Simulation summary

* BaTe3Zr in P63/mmc: DFT (PBE) volume of the conventional unit cell (Z = 2) 351.0 Å³, volume per atom 35.10 Å³
* Pb3S2Se in P-3m1: DFT (r2SCAN) volume of the conventional unit cell (6 atoms) 165.4 Å³, volume per atom 27.57 Å³
* Li3ScIrO6 in C2: DFT (r2SCAN) volume of the conventional unit cell (22 atoms) 227.3 Å³
* Cr2FeNZn in P4/mmm: DFT (r2SCAN) volume of the conventional unit cell 59.20 Å³, number of formula units Z 1
* AgF6V in R-3: r²SCAN+U volume of the conventional unit cell (hexagonal axes, Z = 3) 334.3 Å³, volume per atom 13.93 Å³
* AgSi3Sr in Fmm2: MACE-MPA-0 (machine-learned potential) volume of the conventional unit cell 397.9 Å³, number of atoms in the cell 20, volume per atom 19.90 Å³
* Al4BaS7 in P63mc: DFT (r2SCAN) volume of the conventional unit cell 546.5 Å³, number of formula units Z 2
* mcconnellite (cuprous chromite): r²SCAN+U volume of the conventional unit cell (hexagonal axes) 131.2 Å³, number of formula units Z 3, volume per atom 10.93 Å³
* Cl3La4Se2 in P-3m1: r²SCAN+rVV10 volume of the conventional unit cell (9 atoms) 251.7 Å³
* 3C-gallium phosphide: DFT (PBEsol) volume of the conventional unit cell (8 atoms) 165.0 Å³
* AlInLa2 in P4/mmm: DFT (r2SCAN) volume of the conventional unit cell 117.4 Å³, number of formula units Z 1
* Au2Cu3 in Immm: DFT (r2SCAN) volume of the conventional unit cell (Z = 2) 140.5 Å³